First-principles data

r²SCAN gives quaternary Heusler VMnCoAl a unit cell volume (16 atoms) of 184.2 Å³ and a volume per atom of 11.51 Å³.
PET-OMat-S (machine-learned potential) gives PdAgSn6 in R-3, #148 a unit cell volume (hexagonal axes, Z = 3) of 615.7 Å³ and a volume per atom of 25.65 Å³.
MACE-MPA-0 (machine-learned potential) gives Sc2Co3RhSn2 in Fmmm, #69 a unit cell volume (Z = 4) of 493.0 Å³.
r²SCAN gives Y4SiAs2Se in I-4m2, #119 a unit cell volume (Z = 2) of 393.9 Å³ and a volume per atom of 24.62 Å³.
LDA gives h-BN in P63/mmc a unit cell volume of 34.30 Å³ and a number of formula units Z of 2.
r2SCAN+rVV10 gives LiPbBiCl6 in P-6, #174 a unit cell volume of 202.2 Å³ and a number of formula units Z of 1.
PBEsol gives Ti2NbSi2 in P4/mbm, #127 a unit cell volume of 150.3 Å³ and a number of atoms in the cell of 10.
RPBE gives SrCdSnH2 in P3m1, #156 a unit cell volume of 103.8 Å³ and a number of formula units Z of 1.
r2SCAN+U predicts that Cs2CaMnF6 in Fm-3m has a unit cell volume of 690.8 Å³ and a number of atoms in the cell of 40.
SevenNet-l3i5 (machine-learned potential) gives PtNi4Al5 in P4/m, #83 a unit cell volume (10 atoms) of 126.2 Å³.
r²SCAN gives LaAuS3 in P21/m, #11 a unit cell volume of 252.2 Å³ and a number of atoms in the cell of 10.
MACE-MPA-0 (machine-learned potential) gives RuCuAl4 in P4/mmm a unit cell volume (Z = 1) of 99.58 Å³.
HSEsol predicts that ZnBe2Te3 in Cc, #9 has a unit cell volume of 569.8 Å³ and a number of formula units Z of 4.
HSE06 gives CaMnF6 in C2/m, #12 a unit cell volume of 255.5 Å³ and a number of atoms in the cell of 16.
r²SCAN gives potassium indium tungstate in P-3m1, #164 a unit cell volume (12 atoms) of 213.6 Å³ and a volume per atom of 17.80 Å³.
PET-OMat-S (machine-learned potential) predicts that Cr3AlB4 in Pmmm, #47 has a unit cell volume of 69.77 Å³, a number of formula units Z of 1 and a volume per atom of 8.722 Å³.